First-principles data

Formula & Space group & Method & Electron MFP at 300 K [nm] \\
\hline
Sc$_3$WC$_4$ & I4/mmm & phonons alone in PBEsol, at 300 K & 7.8 \\
CsRuIrAs$_2$ & I-4m2 & phonons alone in PBEsol, at 300 K & 14.5 \\
CaNiCuP2 & I-4m2 & phonons alone in PBEsol, at 300 K & 15.0 \\
Sc$_2$CSb & P6$_3$/mmc & phonons alone in PBEsol, at 300 K & 8.3 \\